First-principles data

At the r2SCAN level, VAg₃Cl₂F₆ (space group C2/m, no. 12) shows a hole mass along the b-axis of 0.89 mₑ, a hole effective mass mh* at 22° to the [101] axis of 1.2 mₑ and a hole effective mass mh* at 29° to the [10−1] axis of 1.9 mₑ.